DFT results

- Al1 Fe4 Mn2 Sn5 (Immm, No. 71): MACE-MPA-0 (machine-learned potential) formation energy from the elements 0.0 eV/atom
- y-YPS(1 0 3), outermost layer Si (out of SiO₂), subsurface half a layer of Y₂O₃, 2 O (out of SiO₂) and SiO₂: r2SCAN out-of-plane displacement of outer silicon atoms (positive away from the slab centre) -0.37 angstrom
- Ga6BAs7 (R3m): r2SCAN density ρ 5.267 g/cm^3, nearest-neighbor distance averaged over all atoms 2.367 angstrom, a 3.929 angstrom, lattice parameter c 67.49 angstrom, mean Ga-site bond distance (CN = 4) 2.429 angstrom
- C14 O3 Sr3 (P6̄, No. 174): r2SCAN+rVV10 formation energy from the elements -0.9 eV/atom
- Hg1 Te4 Zn3 (Pmn2₁, No. 31), zinc vacancy defect, 2a (0, 0.83, 0.5): HSE06 (remark: further charges may be stable) (0/−2) defect level above the top of the valence band 0.49 eV, (0/−2) defect level below the bottom of the conduction band 1.16 eV
- K1 O12 Ti2 V3 (R3̄c, No. 167): r2SCAN electron occupation of the 2p subshell per oxygen atom 4.8, occupied O 2p band center relative to the valence band maximum -2.33 eV
- BiHgF5 (C2/c): HSE06 calculated Eg 4.6 eV
- Br2 F4 Na1 Sb1 (P4₂/m, No. 84): r2SCAN modulus of the antimony nuclear quadrupole coupling e²Qq/h 127 MHz, highest Sb NQR frequency 38.0 MHz, bromine electric field gradient (Vzz) 56.3 ×10²¹ V/m², Br quadrupolar asymmetry parameter ηQ 0.01, modulus of the bromine nuclear quadrupole coupling e²Qq/h 420 MHz, highest Br NQR frequency 210 MHz
- thallium tetrathiophosphate (Pnma, No. 62): r2SCAN+rVV10 a-axis electron effective mass 0.86 m_0, electron effective mass along c 1.6 m_0, electron effective mass along b 2.4 m_0
- Ag1 In1 S4 Zr1 (Imma, No. 74): r2SCAN splitting of the top two valence bands 0.00 eV
- La1 Sb3 Zr1 (Pbcm, No. 57): r2SCAN+rVV10 occupied Sb 5s band center relative to the Fermi level -9.19 eV, electron occupation of the 5p subshell per antimony atom 3.4, occupied Sb 5p band center relative to the Fermi level -2.51 eV
- C₂₂H₁₈CuEr₂N₂O₁₈ (P1̄, No. 2): r2SCAN+rVV10 onset of opposite-spin states below the top of the valence band 0.31 eV, E_CBM(opposite spin) − E_CBM 0.54 eV
- CeHg2F8 (I-42m): r2SCAN energy offset of the second conduction band from the first 0.00 eV, effective mass (holes) 4.0 m_0, hole density-of-states effective mass 11 m_0, VB effective density of states at 300 K 9.3e+20 cm⁻³, splitting of the top two valence bands 0.06 eV
- Co1 F4 Sn1 (P1̄, No. 2), 119Sn Mössbauer spectrum: r2SCAN tin isomer shift referenced to SnO₂ or CaSnO₃ 3.83 mm/s, nuclear quadrupole splitting of Sn 1.57 mm/s, tin electric field gradient (Vzz) -18.7 ×10²¹ V/m², Sn quadrupolar asymmetry parameter ηQ 0.28
- Co1 Ga1 Ge1 Ru1(1 1 0) (F4̄3m, No. 216), film thickness 4.2 Å: AM05 (remark: doubtful) magnetic moment per atom 0.2 μB/atom
- O6 Rh1 Sc3(213̄1) (R3̄, No. 148): r2SCAN+rVV10 (remark: may be polar) surface energy per unit area 1.8 J/m²
- CaNi2SiAs (I4mm), (100) surface, 7.9 Å film: r2SCAN nearest-neighbor distance averaged over all atoms 2.385 angstrom, separation of the film's two opposite outermost atomic planes 6.408 angstrom, closest atom–atom distance 2.186 angstrom
- NaFe₂(SO₃)₂(OH)·H₂O (P1̄, No. 2): r2SCAN+U+rVV10 elastic modulus c24 -8.5 GPa, elastic modulus c25 -0.1 GPa, elastic modulus c26 1.8 GPa, elastic modulus c34 -15.3 GPa, elastic modulus c35 0.5 GPa, elastic modulus c36 4.5 GPa
- tellurium(VI) oxide (Pnna, No. 52): r2SCAN square root of the per-axis mean-square displacement (MSD) of Te at 298 K 0.065 angstrom, square root of the per-axis mean-square displacement (MSD) of O at 298 K 0.086 angstrom
- Cd1 Ge1 Te4 Tl2(1 0 0) (I4̄2m, No. 121), outermost layer 2 Te, subsurface Tl₂CdGe, from the bulk band edges: r2SCAN+rVV10 surface electron affinity χ 4.8 eV
- barium hexatitanate (P1̄, No. 2), conduction-band electrons: r2SCAN + SOC (remark: The electrons are so heavy that they may hop rather than move in bands, which the calculation assumes) maximum power factor per unit relaxation time (PF/τ) at 300 K 7.9 ×10¹⁰ W/(m K² s)
- Ge2 Po1 S1 Sn2 Te2 (Fmm2, No. 42), superlattice with 1/1 periodicity: r2SCAN average distance between each Sn atom and its closest neighbour 2.959 angstrom
- Ba2WO3F4 (Cc), at 300 K: r2SCAN lattice thermal conductivity 1.3 W/mK, lattice thermal conductivity κ_pure of isotopically pure material 1.3 W/mK, lattice contribution to the thermal conductivity with 100 nm grains 1.2 W/mK, lattice heat diffusivity 0.59 mm²/s, isochoric heat capacity Cv 2.21 MJ/(m³ K), heat-capacity-weighted anharmonic phonon linewidth as a percentage of frequency 4.5
- Rh1 Y1 Zn3 (P2₁/m, No. 11): r2SCAN Im ε_inter at ħω = 3 eV 14, Im ε_inter at ħω = 5 eV 6.5